DFT results

Crystal & Symmetry & System & Functional & Volume [Å³ per atom] \\
\hline
tetragonal Co$_{3}$Fe$_{2}$Mn$_{5}$ & P4/mmm & under biaxial strain of +2% in the (100) plane & MEAM (force field) & 12 \\